{"compound": "Cs3LiGe4", "space_group": "#62", "method": "r2SCAN", "mean atomic volume [Å³ per atom]": 35.6}
{"compound": "Ir4Si5", "space_group": "#11", "system": "at 300 K", "method": "r2SCAN", "Λ_median of heat-carrying phonons [nm]": 50, "median vg (heat carriers) [km/s]": 2.5, "median lifetime of heat-carrying phonons [ps]": 20}
{"compound": "GdRh5", "space_group": "#191", "method": "r2SCAN", "Gd 5d partial density of states at the Fermi level per eV per Gd atom": 0.31, "Gd 4f partial density of states at the Fermi level per eV per Gd atom": 0.034, "Rh 4d partial density of states at the Fermi level per eV per Rh atom": 1.21}
{"compound": "MgCdSi2As4", "space_group": "#82", "system": "substitutional aluminum impurity at the silicon site (Al_Si), site 2b at 0 0 0.5, in the growth that favours it most", "method": "r2SCAN with HSE06 band edges", "defect formation energy E^f for a mid-gap Fermi level [eV]": 0.17}
{"compound": "BaAu2Al3", "space_group": "#63", "method": "r2SCAN", "ratio of absorption cross-section to particle volume for a small sphere suspended in water at wavelengths of 400 to 700 nm [μm²/μm³]": 13, "ratio of absorption cross-section to particle volume for a small sphere suspended in water at wavelengths of 700 to 1350 nm [μm²/μm³]": 3.5}
{"compound": "KGdMnTe3", "space_group": "#63", "method": "r2SCAN+rVV10", "distance to the convex hull [meV atom⁻¹]": 4, "cohesive energy per atom [eV atom⁻¹]": 3.98, "D_calc [g/cm^3]": 5.27, "formation energy with SOC [eV atom⁻¹]": -1.271}
{"compound": "SrMg", "space_group": "#51", "method": "r2SCAN", "DOS near EF (about ±0.4 eV) [states/eV per atom]": 0.862, "Γ-point frequency of the computational cell's topmost phonon branch [cm⁻¹]": 171.3}
{"compound": "Pd5AuIn6", "space_group": "#65", "method": "r2SCAN", "In 5p PDOS per atom integrated over occupied states": 2.1, "DOS-weighted average of E − EF over occupied In 5p states [eV]": -4.01}